Simulation summary

| formula | space group | method | remark | result |
|---|---|---|---|---|
| YZr4N6 | Cmcm, orthorhombic | DFT-r2SCAN | - | C44 120 GPa; C55 96.5 GPa; C66 156 GPa |
| C12H6Br4 | C2/c, monoclinic | r2SCAN+rVV10 | - | C11 21.5 GPa; C12 8.2 GPa; C13 8.2 GPa; C22 13.9 GPa; C23 3.3 GPa; C33 31.4 GPa |
| PtAg2 | P-3m1, trigonal | DFT-r2SCAN | - | C11 259 GPa; C12 116 GPa; C13 102 GPa; C33 233 GPa; C44 31.0 GPa; C14 -14.7 GPa |
| BaYAlS4 | P21/m, monoclinic | r2SCAN+rVV10 | elastically unstable | C11 97.7 GPa; C12 18.9 GPa; C13 29.8 GPa; C22 77.7 GPa; C23 17.5 GPa; C33 110 GPa |
| KNa2P3O9 | P-1, triclinic | DFT-r2SCAN | - | C11 67.0 GPa; C12 28.7 GPa; C13 15.7 GPa; C22 46.4 GPa; C23 17.1 GPa; C33 73.6 GPa |
| La2ScGe2 | Immm, orthorhombic | DFT-r2SCAN | - | C44 45.7 GPa; C55 49.0 GPa; C66 56.2 GPa |
| LaMg3Ir | P21/m, monoclinic | DFT-r2SCAN | - | C11 112 GPa; C12 32.9 GPa; C13 29.4 GPa; C22 81.0 GPa; C23 29.8 GPa; C33 93.6 GPa |
| C10H10N2O3 | P-1, triclinic | r2SCAN+rVV10 | - | C11 51.7 GPa; C12 13.0 GPa; C13 14.3 GPa; C22 20.0 GPa; C23 20.9 GPa; C33 69.4 GPa |
| Hf3Pt4 | R-3, rhombohedral | DFT-r2SCAN | - | C15 9.9 GPa |
| Ni2ZnGa | Fm-3m | DFT-r2SCAN | - | C11 183 GPa; C12 171 GPa; C44 114 GPa |
| Sr2PdAg3 | Pmm2 | DFT-r2SCAN | - | C44 15.0 GPa; C55 18.3 GPa; C66 19.9 GPa |
| MnCr2SbO8 | Cmmm | r2SCAN+U | - | C11 521 GPa; C12 18.7 GPa; C13 152 GPa; C22 455 GPa; C23 144 GPa; C33 485 GPa |
| Zr3Rh4Cu | Pmmm, orthorhombic | DFT-r2SCAN | - | C44 87.2 GPa; C55 61.4 GPa; C66 74.1 GPa |
| Ca6AsP2I3 | C2/m, monoclinic | r2SCAN+rVV10 | - | C46 3.6 GPa |
| C6H12Br2N4NiO2 | P21/c | r2SCAN+rVV10 | - | C11 26.7 GPa; C12 13.1 GPa; C13 8.0 GPa; C22 26.2 GPa; C23 16.3 GPa; C33 18.9 GPa |
| NaGe3P3 | Pmc21, orthorhombic | DFT-r2SCAN | - | C11 133 GPa; C12 9.4 GPa; C13 18.3 GPa; C22 44.0 GPa; C23 18.8 GPa; C33 51.8 GPa |
| C5H10N2O2 | P21/c, monoclinic | r2SCAN+rVV10 | - | C44 1.7 GPa; C55 14.0 GPa; C66 4.0 GPa; C15 6.7 GPa; C25 0.0 GPa; C35 -1.6 GPa |
| C2H2BrN3Zn | P21/c | r2SCAN+rVV10 | - | C11 20.4 GPa; C12 15.4 GPa; C13 7.7 GPa; C22 27.0 GPa; C23 11.6 GPa; C33 22.9 GPa |
| C5H10N3O4P | P-1, triclinic | r2SCAN+rVV10 | - | C45 1.6 GPa; C46 0.9 GPa; C56 2.8 GPa |
| Ba3In4Ge2 | C2/m, monoclinic | DFT-r2SCAN | - | C46 -2.8 GPa |
| RbSbB2O6 | Cc, monoclinic | DFT-r2SCAN | - | C44 61.2 GPa; C55 85.5 GPa; C66 39.8 GPa; C15 30.8 GPa; C25 22.1 GPa; C35 5.0 GPa |
| La2PdAg | P21/m, monoclinic | DFT-r2SCAN | - | C46 1.5 GPa |
| CoRhGaAl | F-43m | DFT-r2SCAN | - | C11 263 GPa; C12 150 GPa; C44 116 GPa |
| NiCoV4O12 | P1 | r2SCAN+U | - | C11 122 GPa; C12 47.8 GPa; C13 47.1 GPa; C22 117 GPa; C23 33.4 GPa; C33 116 GPa |
| LiCa2SiN3 | P21/c | DFT-r2SCAN | - | C44 72.3 GPa; C55 59.3 GPa; C66 38.7 GPa; C15 -22.8 GPa; C25 -15.7 GPa; C35 0.8 GPa |
| YMgAgGa | F-43m, cubic | DFT-r2SCAN | - | C11 97.1 GPa; C12 57.5 GPa; C44 41.7 GPa |
| Mo2Co5Rh | Amm2, orthorhombic | DFT-r2SCAN | - | C44 131 GPa; C55 104 GPa; C66 107 GPa |
| KAuBr4 | P21/c, monoclinic | r2SCAN+rVV10 | - | C44 5.6 GPa; C55 3.9 GPa; C66 7.6 GPa; C15 -1.3 GPa; C25 -1.6 GPa; C35 2.0 GPa |
| Sr3Al2Si4 | C2/m | DFT-r2SCAN | - | C46 -5.7 GPa |
| Mn2RhGe | F-43m, cubic | DFT-r2SCAN | elastically unstable | C11 127 GPa; C12 146 GPa; C44 86.7 GPa |
| Zn8Ga2Al | C2/m | DFT-r2SCAN | - | C46 -1.9 GPa |
| BaLaBi2S6 | P21/c, monoclinic | r2SCAN+rVV10 | - | C11 82.3 GPa; C12 27.4 GPa; C13 43.4 GPa; C22 92.5 GPa; C23 41.6 GPa; C33 86.2 GPa |